DFT results

compound; symmetry; case; functional; result
BaGeTeO6; P312; at 600 K; DFT (r2SCAN); "frequency at which the normalised accumulated lattice thermal conductivity reaches 50% 72 cm^-1; frequency at which the normalised accumulated lattice thermal conductivity reaches 90% 293 cm^-1"
Al2Bi2SrO7; R32; for T = 300 K; DFT (r2SCAN); frequency at which the normalised accumulated lattice thermal conductivity reaches 50% 49 cm^-1